Computed values

## HfZr2SiC4 (P3m1), +0.75% biaxial strain in the (11-20) plane
PBEsol results
minimum optical phonon frequency ω_min at the Γ point (imaginary modes negative): 42.47 1/cm

## Ag1 Na1 Se1 (P63/mmc)
PET-MAD-S 1.6 (machine-learned potential) results
minimum optical phonon frequency ω_min at the Γ point (imaginary modes negative): -32.89 1/cm

## tantalum tetratelluride (TaTe4) (P4/mcc)
PET-OMat-S (machine-learned potential) results
minimum optical phonon frequency ω_min at the Γ point (imaginary modes negative): 64.09 1/cm

## Ca1 O6 Se1 Si1 (P312)
PBEsol results
minimum optical phonon frequency ω_min at the Γ point (imaginary modes negative): 188.8 1/cm
one-third of the trace of the high-frequency dielectric tensor: 3.594
static refractive index n(0) averaged over directions: 1.896
linear birefringence (e-ray index minus o-ray index): -0.190

## In1 Ir1 Rh1 Ti1 (I-4m2)
MACE-MPA-0 (machine-learned potential) results
minimum optical phonon frequency ω_min at the Γ point (imaginary modes negative): 115.6 1/cm

## Hf1 Mo1 S4 (Pm)
rVV10 results
minimum optical phonon frequency ω_min at the Γ point (imaginary modes negative): 92.26 1/cm

## Co4CuAl3 (P4mm)
PET-OMat-S (machine-learned potential) results
minimum optical phonon frequency ω_min at the Γ point (imaginary modes negative): 111.2 1/cm

## CaB2S4 (Cccm)
SevenNet-0 (machine-learned potential) results
minimum optical phonon frequency ω_min at the Γ point (imaginary modes negative): 68.34 1/cm

## Cd1 Ge1 K2 Se4 (I-4)
r2SCAN results
minimum optical phonon frequency ω_min at the Γ point (imaginary modes negative): 39.66 1/cm
one-third of the trace of the high-frequency dielectric tensor: 4.871
static refractive index n(0) averaged over directions: 2.207
linear birefringence (e-ray index minus o-ray index): -0.107

## NbAu2 (I4/mmm)
PBEsol results
minimum optical phonon frequency ω_min at the Γ point (imaginary modes negative): 134.4 1/cm

## Al2 Hf2 O7 (C2/m)
HSE06 results
minimum optical phonon frequency ω_min at the Γ point (imaginary modes negative): -78.61 1/cm

## CdY2GaO (P4/mmm)
MACE-MPA-0 (machine-learned potential) results
minimum optical phonon frequency ω_min at the Γ point (imaginary modes negative): -45.18 1/cm